Crystal & Symmetry & Theory & Result & lab value \\
\hline
orthorhombic Ta3B4 & Immm & PBEsol+SOC & a-axis plasma energy 6.1 eV; ωp (E ∥ b) 5.7 eV; ωp (E ∥ c) 5.4 eV & - \\
Ruddlesden-Popper Sr3Fe2O7 & - & PBEsol & ħω_p for each spin channel 2.3 eV; Fermi-level DOS for each spin direction 0.14 per eV per atom; λep in each spin channel 0.32; spin-resolved λtr (either spin channel) 0.61 & - \\
tetragonal DyRuAsO & P4/nmm & r2SCAN & unscreened plasma energy ħω_pl 2.8 eV; rms electron speed at EF 0.46 ×10⁶ m/s; N_↑(EF) + N_↓(EF) 0.23 per eV per atom; dimensionless electron–phonon coupling (EPC) strength λ 0.21; electron–phonon transport coupling constant λtr 0.20; λtr-weighted median phonon energy 18 meV & - \\
1T-Ta2CS2 & P-3m1 & PBEsol+SOC & unscreened plasma energy ħω_pl 3.9 eV; rms electron speed at EF 0.63 ×10⁶ m/s; N_↑(EF) + N_↓(EF) 0.23 per eV per atom; dimensionless electron–phonon coupling (EPC) strength λ 0.49; electron–phonon transport coupling constant λtr 0.67; λtr-weighted median phonon energy 14 meV & - \\
LaRhSi & P213 & r2SCAN & unscreened plasma energy ħω_pl 2.2 eV; rms electron speed at EF 0.38 ×10⁶ m/s; logarithmic average phonon frequency ω_log 12 meV; Allen–Dynes root-mean-square phonon frequency ω2 18 meV; λ⟨(ħω)²⟩ 110 meV²; phonon energy at which the cumulative electron-phonon coupling λ(ω) reaches half its total 11 meV & - \\
tetragonal Er2Mg2Ru & I4/mmm & r2SCAN & unscreened plasma energy ħω_pl 4.7 eV; rms electron speed at EF 0.66 ×10⁶ m/s; logarithmic average phonon frequency ω_log 15 meV; Allen–Dynes root-mean-square phonon frequency ω2 19 meV; λ⟨(ħω)²⟩ 80 meV²; phonon energy at which the cumulative electron-phonon coupling λ(ω) reaches half its total 17 meV & - \\
tetragonal YTiPt6 & P4/mmm & PBEsol+SOC & a-axis plasma energy 3.3 eV; ωp (E ∥ c) 3.0 eV & - \\
MgCu2 Laves phase & - & r2SCAN & unscreened plasma energy ħω_pl 7.7 eV; rms electron speed at EF 0.93 ×10⁶ m/s; N_↑(EF) + N_↓(EF) 0.37 per eV per atom; dimensionless electron–phonon coupling (EPC) strength λ 0.25; electron–phonon transport coupling constant λtr 0.24; λtr-weighted median phonon energy 18 meV & - \\
orthorhombic HfTi2O & Cmmm & r2SCAN & unscreened plasma energy ħω_pl 3.8 eV; rms electron speed at EF 0.41 ×10⁶ m/s; logarithmic average phonon frequency ω_log 25 meV; Allen–Dynes root-mean-square phonon frequency ω2 30 meV; λ⟨(ħω)²⟩ 260 meV²; phonon energy at which the cumulative electron-phonon coupling λ(ω) reaches half its total 26 meV & - \\
orthorhombic ZrRh & Pnma & r2SCAN & unscreened plasma energy ħω_pl 3.1 eV; rms electron speed at EF 0.43 ×10⁶ m/s; N_↑(EF) + N_↓(EF) 0.37 per eV per atom; dimensionless electron–phonon coupling (EPC) strength λ 0.27; electron–phonon transport coupling constant λtr 0.26; λtr-weighted median phonon energy 15 meV & - \\
CrB-type strontium monosilicide & Cmcm & r2SCAN & unscreened plasma energy ħω_pl 2.3 eV; rms electron speed at EF 0.45 ×10⁶ m/s; logarithmic average phonon frequency ω_log 20 meV; Allen–Dynes root-mean-square phonon frequency ω2 24 meV; λ⟨(ħω)²⟩ 100 meV²; phonon energy at which the cumulative electron-phonon coupling λ(ω) reaches half its total 23 meV & - \\
tetragonal Pt5TlSi & P4/mmm & PBEsol+SOC & unscreened plasma energy ħω_pl 3.9 eV; rms electron speed at EF 0.40 ×10⁶ m/s; N_↑(EF) + N_↓(EF) 0.57 per eV per atom; dimensionless electron–phonon coupling (EPC) strength λ 0.37; electron–phonon transport coupling constant λtr 0.39; λtr-weighted median phonon energy 9.3 meV & - \\
CrSi2-type niobium digermanide & - & r2SCAN & a-axis plasma energy 3.3 eV; ωp (E ∥ c) 3.7 eV & - \\
Hf2In5 & P4/mbm & r2SCAN & unscreened plasma energy ħω_pl 3.4 eV; rms electron speed at EF 0.49 ×10⁶ m/s; N_↑(EF) + N_↓(EF) 0.44 per eV per atom; dimensionless electron–phonon coupling (EPC) strength λ 0.28; electron–phonon transport coupling constant λtr 0.30; λtr-weighted median phonon energy 13 meV & - \\
trigonal Nb2CTeS & P3m1 & PBEsol+SOC & a-axis plasma energy 1.8 eV; ωp (E ∥ c) 0.80 eV & - \\
hexagonal ZrPtAl & P-62m & PBEsol+SOC & unscreened plasma energy ħω_pl 2.8 eV; rms electron speed at EF 0.29 ×10⁶ m/s; N_↑(EF) + N_↓(EF) 0.64 per eV per atom; dimensionless electron–phonon coupling (EPC) strength λ 0.62; electron–phonon transport coupling constant λtr 0.66; λtr-weighted median phonon energy 12 meV & - \\
orthorhombic Ba2IrO3 & Immm & r2SCAN & unscreened plasma energy ħω_pl 3.0 eV; rms electron speed at EF 0.48 ×10⁶ m/s; N_↑(EF) + N_↓(EF) 0.27 per eV per atom; dimensionless electron–phonon coupling (EPC) strength λ 0.08; electron–phonon transport coupling constant λtr 0.11; λtr-weighted median phonon energy 17 meV & - \\
DyCuPb & P63mc & r2SCAN & unscreened plasma energy ħω_pl 2.0 eV; rms electron speed at EF 0.54 ×10⁶ m/s; logarithmic average phonon frequency ω_log 11 meV; Allen–Dynes root-mean-square phonon frequency ω2 13 meV; λ⟨(ħω)²⟩ 13 meV²; phonon energy at which the cumulative electron-phonon coupling λ(ω) reaches half its total 12 meV & - \\
orthorhombic Sc4Sb3Se & Cmmm & PBEsol+SOC & unscreened plasma energy ħω_pl 3.6 eV; rms electron speed at EF 0.61 ×10⁶ m/s; N_↑(EF) + N_↓(EF) 0.31 per eV per atom; dimensionless electron–phonon coupling (EPC) strength λ 0.21; electron–phonon transport coupling constant λtr 0.26; λtr-weighted median phonon energy 21 meV & - \\
MoNiP & P-62m & r2SCAN & unscreened plasma energy ħω_pl 2.7 eV; rms electron speed at EF 0.19 ×10⁶ m/s; N_↑(EF) + N_↓(EF) 0.96 per eV per atom; dimensionless electron–phonon coupling (EPC) strength λ 0.78; electron–phonon transport coupling constant λtr 0.76; λtr-weighted median phonon energy 22 meV & - \\
orthorhombic SrMg2Au & Cmcm & r2SCAN & a-axis plasma energy 4.9 eV; ωp (E ∥ b) 3.7 eV; ωp (E ∥ c) 4.2 eV & - \\
Ta2AlC MAX phase & P63/mmc & PBEsol+SOC & a-axis plasma energy 5.6 eV; ωp (E ∥ c) 2.2 eV & - \\
orthorhombic Ca2Ni2Rh & Immm & r2SCAN & unscreened plasma energy ħω_pl 3.5 eV; rms electron speed at EF 0.47 ×10⁶ m/s; N_↑(EF) + N_↓(EF) 0.39 per eV per atom; dimensionless electron–phonon coupling (EPC) strength λ 0.14; electron–phonon transport coupling constant λtr 0.15; λtr-weighted median phonon energy 16 meV & - \\
tetragonal Ba2Nb5O9 & P4/mmm & r2SCAN & unscreened plasma energy ħω_pl 3.1 eV; rms electron speed at EF 0.58 ×10⁶ m/s; logarithmic average phonon frequency ω_log 33 meV; Allen–Dynes root-mean-square phonon frequency ω2 42 meV; λ⟨(ħω)²⟩ 360 meV²; phonon energy at which the cumulative electron-phonon coupling λ(ω) reaches half its total 32 meV & - \\
tetragonal NbW6Mo & P4/mmm & PBEsol+SOC & unscreened plasma energy ħω_pl 6.2 eV; rms electron speed at EF 0.77 ×10⁶ m/s; N_↑(EF) + N_↓(EF) 0.40 per eV per atom; dimensionless electron–phonon coupling (EPC) strength λ 0.23; electron–phonon transport coupling constant λtr 0.24; λtr-weighted median phonon energy 21 meV & - \\
hexagonal WNiP2 & P63/mmc & PBEsol+SOC & unscreened plasma energy ħω_pl 3.5 eV; rms electron speed at EF 0.50 ×10⁶ m/s; logarithmic average phonon frequency ω_log 18 meV; Allen–Dynes root-mean-square phonon frequency ω2 24 meV; λ⟨(ħω)²⟩ 180 meV²; phonon energy at which the cumulative electron-phonon coupling λ(ω) reaches half its total 14 meV & - \\
cubic MnFe3Co4 & Im-3m & PBEsol & plasma frequency of the majority-spin carriers 4.0 eV; majority-spin electronic density of states N_↑(EF) 0.14 per eV per atom; λep for majority-spin carriers 0.066; λtr (majority spin) 0.064; ωp for minority-spin electrons 2.3 eV; minority-spin density of states at the Fermi level 0.26 per eV per atom & - \\
Cr3Si-type Nb3Sb & - & r2SCAN & unscreened plasma energy ħω_pl 2.4 eV; rms electron speed at EF 0.36 ×10⁶ m/s; N_↑(EF) + N_↓(EF) 0.31 per eV per atom; dimensionless electron–phonon coupling (EPC) strength λ 0.35; electron–phonon transport coupling constant λtr 0.35; λtr-weighted median phonon energy 21 meV & electron–phonon coupling constant 0.3 (A15) \\
hexagonal Ni2HfSb & P63/mmc & r2SCAN & unscreened plasma energy ħω_pl 3.4 eV; rms electron speed at EF 0.31 ×10⁶ m/s; logarithmic average phonon frequency ω_log 14 meV; Allen–Dynes root-mean-square phonon frequency ω2 16 meV; λ⟨(ħω)²⟩ 120 meV²; phonon energy at which the cumulative electron-phonon coupling λ(ω) reaches half its total 13 meV & - \\
RhGa4Al & I4/mcm & r2SCAN & unscreened plasma energy ħω_pl 4.1 eV; rms electron speed at EF 0.52 ×10⁶ m/s; logarithmic average phonon frequency ω_log 13 meV; Allen–Dynes root-mean-square phonon frequency ω2 16 meV; λ⟨(ħω)²⟩ 220 meV²; phonon energy at which the cumulative electron-phonon coupling λ(ω) reaches half its total 14 meV & - \\
Ca2PdPt2 & Immm & PBEsol+SOC & a-axis plasma energy 3.7 eV; ωp (E ∥ b) 3.5 eV; ωp (E ∥ c) 2.6 eV & - \\
Y2CuGa3 & P3m1 & r2SCAN & unscreened plasma energy ħω_pl 2.5 eV; rms electron speed at EF 0.50 ×10⁶ m/s; N_↑(EF) + N_↓(EF) 0.19 per eV per atom; dimensionless electron–phonon coupling (EPC) strength λ 0.18; electron–phonon transport coupling constant λtr 0.17; λtr-weighted median phonon energy 16 meV & - \\